DFT results

With r2SCAN, we obtain for Ba1 Pb3 Rh1 (#107) a mean atomic volume of 29.3 Å3/atom.

With HSE06, we obtain for C12H8O4 (#15) a calculated band gap of 2.98 eV.

When Cs2SO4 (Pnma) is measured, the formation enthalpy is -1443 kJ/mol, or -2.137 eV/atom (orthorhombic). Calculations on beta-Cs2SO4 with r²SCAN+D3 yield a formation enthalpy of -2.09 eV per atom.

With HSE06, we obtain for Br2 Cl1 H1 Tl4 (#10) (at the lattice parameters of Cs4HClBr2) a calculated band gap of 2.52 eV.

Calculations on Ba3RhO5 (P4/mbm) with r2SCAN yield a formation enthalpy of -2.23 eV per atom.

With r2SCAN, we obtain for Ir2 La6 Ni1 (#14) a mean atomic volume of 30.3 Å3/atom.

With HSE06 + spin-orbit coupling, we obtain for holes in H1 I1 O3 (#19) a maximum power factor per unit relaxation time (PF/τ) at room temperature of 9.1 ×10¹⁰ W/(m K² s), a maximum power factor per unit relaxation time (PF/τ) at 600 K of 18 ×10¹⁰ W/(m K² s) and a maximum power factor per unit relaxation time (PF/τ) at 900 K of 23 ×10¹⁰ W/(m K² s).

Calculations on Co1 Ni1 O6 Te1 (#102) with r²SCAN+U yield a slope of ln(magnetic moment) vs. ln(volume) of 1.31 and a modulus of hydrostatic compression of 194 GPa.